Task: estimate the GGA-PBEsol result for Sn3S2Se (P2/m).
Answer: unit-cell volume (Z = 2) 293.6 Å³ and volume per atom 24.46 Å³

Q: What does PET-MAD-S 1.6+D3(BJ) (machine-learned potential) give for GaIn3Se2S2 (#156)?
A: The unit cell volume is 212.3 Å³ and the number of formula units Z is 1.

Q: What does GGA-PBEsol give for Sn3Ce (#221)?
A: The cell volume V is 99.51 Å³ and the number of atoms in the cell is 4.

Task: estimate the r²SCAN result for BiRhBa (#62).
Answer: unit-cell volume 324.8 Å³, number of atoms in the cell 12 and volume per atom 27.07 Å³

Task: estimate the HSE06 result for yttrium indate (YInO3) (#161).
Answer: unit cell volume (hexagonal axes, 30 atoms) 406.0 Å³ and volume per atom 13.53 Å³

Task: estimate the MACE-MPA-0 (machine-learned potential) result for Au3Be4In (#146).
Answer: cell volume (hexagonal axes, 24 atoms) 326.0 Å³

Q: What does HSE06+D3 give for C10H9ClN2O (P-1)?
A: The cell volume (46 atoms) is 460.0 Å³.

Q: What does PBE+D3 give for Ga2InAlP4 (P3m1)?
A: The conventional cell volume is 177.0 Å³ and the number of formula units Z is 1.

Q: What does r²SCAN give for CuK7O4 (#44)?
A: The conventional cell volume is 546.6 Å³ and the number of atoms in the cell is 24.

Task: estimate the r²SCAN result for Mn4BaRaP4 (#123).
Answer: unit cell volume (Z = 1) 217.7 Å³

Task: estimate the PET-OMat-S (machine-learned potential) result for Cu5NiSn2 (R3m).
Answer: cell volume V (hexagonal axes) 339.9 Å³ and number of atoms in the cell 24

Task: estimate the r2SCAN+rVV10 result for InY3Te2 (#71).
Answer: conventional cell volume (Z = 2) 351.5 Å³